Simulation summary

Within r2SCAN+rVV10 and PBEsol+U, 2H-CrS2 (space group P63/mmc) is found to have an electronic dielectric constant of 24.5, an ionic dielectric constant of 0.54, a refraction index of 4.95, an optical anisotropy Δn of 2.792, a reflectance in the transparent region below the gap of 0.441 and an optical polarizability of 10.8 Å³ per formula unit.
cubic Rb2Sn2O3 (space group I213) was studied in r2SCAN, where its bulk elastic modulus equals 25 GPa.
Y3AsSe2 (space group Immm) was studied in r2SCAN, where its bulk elastic modulus equals 82 GPa.
tetragonal Ag4Zn (space group I4/m) was studied in r2SCAN, where its interband ε_2 at 3 eV equals 3.8 and its interband ε_2 at 5 eV equals 3.8.
Within r2SCAN, hexagonal PdTa4S8 (space group P63/mmc) is found to have an average Bader volume of Pd of 15.8 Å^3, an average Bader volume of Ta of 12.9 Å^3 and an average Bader volume of S of 21.7 Å^3.
Sr2PdO3 (space group Immm) was studied in r2SCAN + SOC (remark: The undoped crystal's own electrons and holes change the coefficient by 10 μV/K or more up to 10¹⁹ per cm³ at 600 K and up to 10²⁰ at 900 K, and the second set's often at heavier doping and lower temperature too. Those values, of which some even have their sign reversed, hang on the gap, and on giving electrons and holes the same relaxation time. r2SCAN usually makes a gap too narrow. HSE06 gives these bands a gap of 2.03 eV), where its undoped Seebeck coefficient at 300 K in the density-of-states scattering model equals -925 μV/K, its undoped Seebeck coefficient at 600 K in the density-of-states scattering model equals -503 μV/K and its undoped Seebeck coefficient at 900 K in the density-of-states scattering model equals -363 μV/K.
Within HSE06, monoclinic Rb2NaNp3S8 (space group Pc) is found to have a theoretical band-gap energy of 1.55 eV.
orthorhombic TiMnPt2 (space group Pmmm) was studied in r2SCAN, where its mean Bader effective charge Q_B of Ti equals 1.46 e, its mean Bader effective charge Q_B of Mn equals 0.84 e and its mean Bader effective charge Q_B of Pt equals -1.15 e.
Within r2SCAN+DMFT at 600 K with a fixed double counting, orthorhombic MnCoP2 (space group Pmn21) (double counting: fixed, bands: r2scan, kelvin: 600) is found to have a DMFT magnetic-ion character of the band-edge states (lesser of the two edge values, 0 if there is no gap or a broad band defines it) of 0.00 %.
Within r2SCAN+rVV10, a Ni (111) contact to ML MoTe2 is found to have an ideal work of separation (unrelaxed) of 1.33 J m⁻², an interlayer distance of 2.39 angstrom, a contact work function of 5.01 eV and a vacuum level with the sheet relative to that without it of -0.683 eV.
Within r2SCAN+rVV10, monoclinic NdPaSe4 (space group C2/m) is found to have a hole density-of-states effective mass of 0.68 m0, a N_v at 300 K of 1.4e+19 cm⁻³ and a splitting of the top two valence bands of 0.65 eV.
A sheet of HfPt3Se8 (space group C2/m) (1 layer) was studied in r2SCAN+D3(BJ), where its surface ionisation energy equals 5.57 eV.
Pb3Bi2S6 (space group Cmcm) (on the r2SCAN+rVV10 structure) was studied in RPA, where its bulk elastic modulus equals 52 GPa.
Within r2SCAN, orthorhombic NaAlTiO4 (space group Pmc21) is found to have a formation energy from the elements of -3.04 eV/atom.
Within LDA, Sn3Ge5Se8 (space group P1) (remark: doubtful: the k-points may have missed a band edge, or a crossing of bands) is found to have a theoretical band-gap energy of 0.82 eV.
Within Boltzmann equation in PET-MAD, on a structure that the potential relaxed and DFT didn't, AlN (space group P63mc) (temperature: 300, grain: 20) is found to have a Tr(κ_L)/3 at 300 K (BTE, ML interatomic potential) of 285.11 W m⁻¹ K⁻¹, a MLIP-BTE lattice thermal conductivity κ_L in the best-conducting direction at 300 K of 287.22 W m⁻¹ K⁻¹, a min. principal κ_L (300 K, BTE, MLIP) of 280.88 W m⁻¹ K⁻¹, a lattice thermal conductivity anisotropy ratio κ_max/κ_min at 300 K (BTE, machine-learned potential) of 1.02, a Tr(κ_L)/3 of the isotope-pure crystal at 300 K from the phonon Boltzmann equation with an ML interatomic potential of 285.39 W m⁻¹ K⁻¹ and an avg. phonon linewidth/frequency (300 K, BTE, ML potential) of 0.20 %. As measured, AlN (wurtzite, P63mc) has a thermal conductivity of 2.85 W/(cm K) (300 K, highest measured value).